Calculated properties

vdW-DF2 gives AlInN2 (space group Pmn2_1) a cell volume of 111.9 Å³ and a number of formula units Z of 2.
revPBE predicts that barite-type lead(II) sulfate has a cell volume of 370.1 Å³ and a number of atoms in the cell of 24.
SevenNet-0 (machine-learned potential) gives CuBiTe2 (space group R-3m) a cell volume (hexagonal axes, Z = 3) of 325.2 Å³ and a volume per atom of 27.10 Å³.
r²SCAN gives Ba2SmMgN3 (space group Cm) a cell volume of 297.4 Å³, a number of atoms in the cell of 14 and a volume per atom of 21.24 Å³.
GGA-PBEsol predicts that Cr6AgSe8 (space group R-3) has a cell volume (hexagonal axes) of 776.4 Å³ and a number of formula units Z of 3.
Stillinger-Weber (force field) gives Cd3ZnSeTe3 (space group R3m) a cell volume (hexagonal axes) of 742.1 Å³ and a number of atoms in the cell of 24.
MACE-MPA-0 (machine-learned potential) gives ErAl2 (space group Fd-3m) a cell volume (24 atoms) of 481.0 Å³.
r²SCAN+rVV10 gives Rb2AgCaCl6 (space group P4/mmm) a cell volume of 281.6 Å³ and a number of atoms in the cell of 10.
EAM (force field) predicts that B2 NiAl (space group Pm-3m) has a cell volume (Z = 1) of 22.71 Å³.
r²SCAN gives Y3IrCuNiAl3 (space group P-6) a cell volume of 170.6 Å³, a number of formula units Z of 1 and a volume per atom of 18.95 Å³.
MACE-MPA-0 (machine-learned potential) gives Cs2NiPdCoS4 (space group C2/m) (remark: doubtful: it relaxed to a cell whose proportions differ from the given one's by over 8%) a cell volume of 492.7 Å³ and a number of atoms in the cell of 18.
r²SCAN predicts that Na7Pd2As (space group C2/m) has a cell volume of 540.4 Å³, a number of atoms in the cell of 20 and a volume per atom of 27.02 Å³.